First-principles data

- cubic HfRuTe (No. 216): r2SCAN phonon free energy Fph(50 K) 28 meV atom⁻¹, phonon free energy Fph(100 K) 25 meV atom⁻¹, phonon free energy Fph(200 K) 6 meV atom⁻¹, phonon free energy Fph(298 K) -25 meV atom⁻¹, phonon free energy Fph(600 K) -161 meV atom⁻¹, phonon free energy Fph(1000 K) -402 meV atom⁻¹
- orthorhombic Sc3Ni4Si4 (No. 71): r2SCAN phonon free energy Fph(50 K) 46 meV atom⁻¹, phonon free energy Fph(100 K) 44 meV atom⁻¹, phonon free energy Fph(200 K) 33 meV atom⁻¹, phonon free energy Fph(298 K) 13 meV atom⁻¹, phonon free energy Fph(600 K) -90 meV atom⁻¹, phonon free energy Fph(1000 K) -285 meV atom⁻¹
- Hf3SnO8 (P2): r2SCAN phonon free energy Fph(50 K) 67 meV atom⁻¹, phonon free energy Fph(100 K) 65 meV atom⁻¹, phonon free energy Fph(200 K) 56 meV atom⁻¹, phonon free energy Fph(298 K) 40 meV atom⁻¹, phonon free energy Fph(600 K) -46 meV atom⁻¹, phonon free energy Fph(1000 K) -215 meV atom⁻¹
- tetragonal CaMn4Al8 (No. 139): r2SCAN phonon free energy Fph(50 K) 43 meV atom⁻¹, phonon free energy Fph(100 K) 41 meV atom⁻¹, phonon free energy Fph(200 K) 30 meV atom⁻¹, phonon free energy Fph(298 K) 8 meV atom⁻¹, phonon free energy Fph(600 K) -98 meV atom⁻¹, phonon free energy Fph(1000 K) -298 meV atom⁻¹
- tetragonal Y2O2(SeO4) (No. 142): r2SCAN phonon free energy Fph(50 K) 70 meV atom⁻¹, phonon free energy Fph(100 K) 69 meV atom⁻¹, phonon free energy Fph(200 K) 61 meV atom⁻¹, phonon free energy Fph(298 K) 45 meV atom⁻¹, phonon free energy Fph(600 K) -39 meV atom⁻¹, phonon free energy Fph(1000 K) -204 meV atom⁻¹
- marcasite-type RuSb2: r2SCAN phonon free energy Fph(50 K) 30 meV atom⁻¹, phonon free energy Fph(100 K) 27 meV atom⁻¹, phonon free energy Fph(200 K) 8 meV atom⁻¹, phonon free energy Fph(298 K) -21 meV atom⁻¹, phonon free energy Fph(600 K) -154 meV atom⁻¹, phonon free energy Fph(1000 K) -390 meV atom⁻¹
- triclinic CaFeP2O7 (No. 2): r2SCAN+U phonon free energy Fph(50 K) 89 meV atom⁻¹, phonon free energy Fph(100 K) 88 meV atom⁻¹, phonon free energy Fph(200 K) 80 meV atom⁻¹, phonon free energy Fph(298 K) 66 meV atom⁻¹, phonon free energy Fph(600 K) -10 meV atom⁻¹, phonon free energy Fph(1000 K) -161 meV atom⁻¹
- GdFeO3-type BaZrS3: r2SCAN+rVV10 phonon free energy Fph(50 K) 32 meV atom⁻¹, phonon free energy Fph(100 K) 27 meV atom⁻¹, phonon free energy Fph(200 K) 7 meV atom⁻¹, phonon free energy Fph(298 K) -24 meV atom⁻¹, phonon free energy Fph(600 K) -160 meV atom⁻¹, phonon free energy Fph(1000 K) -401 meV atom⁻¹
- cubic Sr2FeH6 (No. 225): r2SCAN phonon free energy Fph(50 K) 143 meV atom⁻¹, phonon free energy Fph(100 K) 142 meV atom⁻¹, phonon free energy Fph(200 K) 135 meV atom⁻¹, phonon free energy Fph(298 K) 124 meV atom⁻¹, phonon free energy Fph(600 K) 66 meV atom⁻¹, phonon free energy Fph(1000 K) -54 meV atom⁻¹
- monoclinic LaY3S6 (No. 11): r2SCAN phonon free energy Fph(50 K) 35 meV atom⁻¹, phonon free energy Fph(100 K) 32 meV atom⁻¹, phonon free energy Fph(200 K) 16 meV atom⁻¹, phonon free energy Fph(298 K) -11 meV atom⁻¹, phonon free energy Fph(600 K) -135 meV atom⁻¹, phonon free energy Fph(1000 K) -360 meV atom⁻¹
- UO2Cl2 (Pnma): r2SCAN phonon free energy Fph(50 K) 48 meV atom⁻¹, phonon free energy Fph(100 K) 44 meV atom⁻¹, phonon free energy Fph(200 K) 26 meV atom⁻¹, phonon free energy Fph(298 K) -2 meV atom⁻¹, phonon free energy Fph(600 K) -125 meV atom⁻¹, phonon free energy Fph(1000 K) -346 meV atom⁻¹
- tetragonal In2TeSe2 (No. 109): r2SCAN+rVV10 phonon free energy Fph(50 K) 21 meV atom⁻¹, phonon free energy Fph(100 K) 13 meV atom⁻¹, phonon free energy Fph(200 K) -16 meV atom⁻¹, phonon free energy Fph(298 K) -56 meV atom⁻¹, phonon free energy Fph(600 K) -224 meV atom⁻¹, phonon free energy Fph(1000 K) -506 meV atom⁻¹
- tetragonal Cs2CdBr2Cl2 (No. 139): r2SCAN+rVV10 phonon free energy Fph(50 K) 16 meV atom⁻¹, phonon free energy Fph(100 K) 7 meV atom⁻¹, phonon free energy Fph(200 K) -26 meV atom⁻¹, phonon free energy Fph(298 K) -70 meV atom⁻¹, phonon free energy Fph(600 K) -251 meV atom⁻¹, phonon free energy Fph(1000 K) -551 meV atom⁻¹
- mackinawite (FeS) (No. 129): r2SCAN+rVV10 phonon free energy Fph(50 K) 42 meV atom⁻¹, phonon free energy Fph(100 K) 40 meV atom⁻¹, phonon free energy Fph(200 K) 26 meV atom⁻¹, phonon free energy Fph(298 K) 2 meV atom⁻¹, phonon free energy Fph(600 K) -112 meV atom⁻¹, phonon free energy Fph(1000 K) -321 meV atom⁻¹
- Chevrel-phase Mo3Se4: r2SCAN phonon free energy Fph(50 K) 31 meV atom⁻¹, phonon free energy Fph(100 K) 27 meV atom⁻¹, phonon free energy Fph(200 K) 8 meV atom⁻¹, phonon free energy Fph(298 K) -22 meV atom⁻¹, phonon free energy Fph(600 K) -157 meV atom⁻¹, phonon free energy Fph(1000 K) -396 meV atom⁻¹
- AgCu2RuF8 (P-1): r2SCAN phonon free energy Fph(50 K) 45 meV atom⁻¹, phonon free energy Fph(100 K) 42 meV atom⁻¹, phonon free energy Fph(200 K) 26 meV atom⁻¹, phonon free energy Fph(298 K) 1 meV atom⁻¹, phonon free energy Fph(600 K) -115 meV atom⁻¹, phonon free energy Fph(1000 K) -327 meV atom⁻¹
- monoclinic Pb2CrF7 (No. 14): r2SCAN+U phonon free energy Fph(50 K) 43 meV atom⁻¹, phonon free energy Fph(100 K) 39 meV atom⁻¹, phonon free energy Fph(200 K) 21 meV atom⁻¹, phonon free energy Fph(298 K) -6 meV atom⁻¹, phonon free energy Fph(600 K) -129 meV atom⁻¹, phonon free energy Fph(1000 K) -349 meV atom⁻¹
- BiBr3 (C2/m): r2SCAN+rVV10 phonon free energy Fph(50 K) 14 meV atom⁻¹, phonon free energy Fph(100 K) 4 meV atom⁻¹, phonon free energy Fph(200 K) -32 meV atom⁻¹, phonon free energy Fph(298 K) -80 meV atom⁻¹, phonon free energy Fph(600 K) -270 meV atom⁻¹, phonon free energy Fph(1000 K) -582 meV atom⁻¹
- CsMnF4·2H2O (C2/c): r2SCAN+U phonon free energy Fph(50 K) 139 meV atom⁻¹, phonon free energy Fph(100 K) 136 meV atom⁻¹, phonon free energy Fph(200 K) 124 meV atom⁻¹, phonon free energy Fph(298 K) 106 meV atom⁻¹, phonon free energy Fph(600 K) 18 meV atom⁻¹, phonon free energy Fph(1000 K) -145 meV atom⁻¹
- rhombohedral Sr3ScCrO6 (No. 167): r2SCAN+U phonon free energy Fph(50 K) 58 meV atom⁻¹, phonon free energy Fph(100 K) 56 meV atom⁻¹, phonon free energy Fph(200 K) 47 meV atom⁻¹, phonon free energy Fph(298 K) 29 meV atom⁻¹, phonon free energy Fph(600 K) -63 meV atom⁻¹, phonon free energy Fph(1000 K) -241 meV atom⁻¹
- monoclinic BiWO4F (No. 12): r2SCAN phonon free energy Fph(50 K) 58 meV atom⁻¹, phonon free energy Fph(100 K) 54 meV atom⁻¹, phonon free energy Fph(200 K) 38 meV atom⁻¹, phonon free energy Fph(298 K) 12 meV atom⁻¹, phonon free energy Fph(600 K) -102 meV atom⁻¹, phonon free energy Fph(1000 K) -309 meV atom⁻¹
- cubic Gd3Cu3Sb4 (No. 220): r2SCAN phonon free energy Fph(50 K) 22 meV atom⁻¹, phonon free energy Fph(100 K) 17 meV atom⁻¹, phonon free energy Fph(200 K) -8 meV atom⁻¹, phonon free energy Fph(298 K) -44 meV atom⁻¹, phonon free energy Fph(600 K) -199 meV atom⁻¹, phonon free energy Fph(1000 K) -465 meV atom⁻¹
- Sr2NiMoO6 (I4/m): r2SCAN+U phonon free energy Fph(50 K) 60 meV atom⁻¹, phonon free energy Fph(100 K) 58 meV atom⁻¹, phonon free energy Fph(200 K) 47 meV atom⁻¹, phonon free energy Fph(298 K) 27 meV atom⁻¹, phonon free energy Fph(600 K) -69 meV atom⁻¹, phonon free energy Fph(1000 K) -252 meV atom⁻¹
- SmMnO3 (Pnma): r2SCAN+U phonon free energy Fph(50 K) 61 meV atom⁻¹, phonon free energy Fph(100 K) 60 meV atom⁻¹, phonon free energy Fph(200 K) 50 meV atom⁻¹, phonon free energy Fph(298 K) 33 meV atom⁻¹, phonon free energy Fph(600 K) -56 meV atom⁻¹, phonon free energy Fph(1000 K) -230 meV atom⁻¹